1. ZnIn2O4 (zinc indate) (Cmcm, #63): r²SCAN+D3(BJ)-ATM unit cell volume (Z = 4) 325.0 Å³
2. Pu4SeS3 (Pm-3m, #221): MACE-MPA-0 (machine-learned potential) volume of the unit cell 182.3 Å³, number of formula units Z 1, volume per atom 22.79 Å³
3. AgIn (P4/mmm, #123): DFT (r2SCAN) conventional cell volume 40.86 Å³, number of atoms in the cell 2
4. Zr2SnS2Se4 (P3m1): rVV10 volume of the conventional unit cell 227.7 Å³, number of formula units Z 1
5. Li2AlGaSeTe3 (P1, #1): hybrid DFT (HSE06) unit-cell volume 225.1 Å³, number of atoms in the cell 8
6. ZnS (zinc sulfide) (P3m1, #156): MACE-MPA-0+D3(BJ) (machine-learned potential) unit cell volume 389.9 Å³, number of formula units Z 10
7. Mg2C3 (magnesium sesquicarbide) (Pnnm, #58): PET-MAD-S 1.6 (machine-learned potential) conventional cell volume 126.2 Å³, number of atoms in the cell 10
8. Mo4VSTe9 (Cm, #8): r²SCAN+rVV10 cell volume 764.0 Å³, number of atoms in the cell 30
9. AgCd (P4/mmm): DFT (PBEsol) cell volume V (2 atoms) 36.20 Å³
10. RbMoBr3Cl3 (Cm, #8): r²SCAN+U+rVV10 cell volume 506.7 Å³, number of atoms in the cell 16
11. Hf2GeSi (Amm2): DFT (r2SCAN) volume of the unit cell 139.4 Å³, number of formula units Z 2
12. K2PbAs2 (Ibam): DFT (r2SCAN) volume of the conventional unit cell (20 atoms) 710.7 Å³
13. SrCaAgSb (F-43m): DFT (r2SCAN) volume of the unit cell (Z = 4) 464.9 Å³
14. CaZnH4 (Cmcm, #63): DFT (r2SCAN) cell volume (Z = 4) 290.4 Å³
15. Pt4Pb (P4/m, #83): DFT (PBEsol) cell volume (20 atoms) 329.6 Å³
16. Ba2WO5 (Pnma, #62): DFT (r2SCAN) unit cell volume 490.9 Å³, number of atoms in the cell 32
17. Al5S2Cl (P3m1, #156): r²SCAN+rVV10 unit cell volume (Z = 1) 171.0 Å³
18. Ca2ZnAuN (P4/mmm, #123): OFR2 cell volume V (5 atoms) 92.75 Å³
19. MnFe3 (P6_3/mmc, #194): SevenNet-l3i5 (machine-learned potential) cell volume V (8 atoms) 85.40 Å³, volume per atom 10.68 Å³
20. SnO2 (Fd-3m): DFT (r2SCAN) cell volume V 715.5 Å³, number of formula units Z 16
21. MgScNO (P4/mmm, #123): PBEsol+D3(BJ)-ATM conventional cell volume 41.02 Å³, number of formula units Z 1, volume per atom 10.26 Å³
22. Cs3KV4N8 (P-4m2): DFT (r2SCAN) cell volume 285.8 Å³, number of formula units Z 1, volume per atom 17.86 Å³
23. MgTe (magnesium telluride) (R3m, #160): DFT (r2SCAN) cell volume (hexagonal axes, Z = 9) 608.5 Å³
24. C4H6Se4 (P2_1/c, #14): HSE06+D3(BJ) (remark: doubtful: the cell's symmetry or starting geometry may have kept it from a lower structure) cell volume V (28 atoms) 343.6 Å³